First-principles data

GaPSe₃S (No. 1), at 600 K by r²SCAN+rVV10 → a-axis lattice thermal conductivity of a single 100 nm grain 1.3 W/mK, b-axis κph within one 100 nm crystallite 1.3 W/mK, intragrain lattice thermal conductivity along c for a grain size of 100 nm 1.6 W/mK
6H-SiC (0001) contacted by ScNi by r²SCAN with HSE06 band edges (remark: this method failed its lab check) → Schottky barrier height for electrons 0.73 eV, Schottky barrier height for holes 2.18 eV
LaCu₂InGe (No. 129) by r2SCAN meta-GGA → occupation n_4p per Ge atom 3.3, germanium 4p band centre (filled states only, Fermi level at zero) -2.72 eV
NaCaReO₅ (No. 129) by r2SCAN meta-GGA → calculated density 4.29 g/cc, energy relative to competing phases 1 meV per atom, cohesive energy per atom 5.43 eV per atom
Sb₂S₃ (antimony sulfide) (No. 12) by HSE06+SOC → undoped Seebeck coefficient along the best-conducting direction at 900 K -490 μV/K, zero-doping Seebeck coefficient at 900 K in the second most conductive principal direction -361 μV/K, intrinsic thermopower along the third most conductive direction at 900 K -386 μV/K
CaScO₂(311) slab (No. 227) by r2SCAN meta-GGA → surface formation energy 1.0 J/m^2
Ag2HgSiS4 (I-42m) by DFT-LDA (remark: doubtful: the gap is so narrow that the bands may be inverted) → average electron effective mass 0.12 m0
BaZnF₄ (barium zinc fluoride) (No. 140) by r2SCAN meta-GGA → ab-plane hole mass 12 m0, hole effective mass along the c axis 3.9 m0